formula; functional; result
In0.1875Ga0.8125As0.9375Sb0.0625/MgSe0.3125S0.6875 heterojunction on MgSe0.3125S0.6875(110); HSE06+SOC; "ΔEv (In0.1875Ga0.8125As0.9375Sb0.0625 relative to MgSe0.3125S0.6875) 2.360 eV; calculated Eg(In0.1875Ga0.8125As0.9375Sb0.0625) 0.852 eV; calculated Eg(MgS0.6875Se0.3125) 3.971 eV"
calcium stannate/Y0.5La0.5ScO3 heterojunction on CaSnO3(001); a dielectric-dependent hybrid+SOC; "ΔEv (CaSnO3 relative to Y0.5La0.5ScO3) -0.873 eV; calculated Eg(CaSnO3) 4.986 eV; calculated Eg(La0.5Y0.5ScO3) 6.349 eV"